{"formula": "orthorhombic Ca3In2Sn", "sg": "Cmmm", "xc": "PBEsol", "direction-averaged Drude plasma frequency [eV]": 4.231, "bulk resistivity × MFP, directional mean [10⁻¹⁶ Ω m²]": 22.70}